Calculated properties

[DFT (r2SCAN)] tetragonal Na7Ca2Pd intermetallic in P4/nmm, no. 129: difference in %R between polarizations (λ = 633 nm) = 3 points, ⟨ε_2^inter⟩ (λ = 800–2500 nm) = 10.0, average C_abs/V of a small sphere in water (λ = 700–1350 nm) = 2.0 μm² per μm³, average C_abs/V of a small sphere in water (λ = 400–700 nm) = 118.6 μm² per μm³
[DFT-PBEsol] hexagonal niobium monosulfide in P-6m2, no. 187, wavelength: 633, thickness: 10: difference in %R between polarizations (λ = 633 nm) = 5 points, average C_abs/V of a small sphere in water (λ = 400–700 nm) = 11.2 μm² per μm³, average C_abs/V of a small sphere in water (λ = 700–1350 nm) = 9.2 μm² per μm³, ⟨ε_2^inter⟩ (λ = 800–2500 nm) = 23.1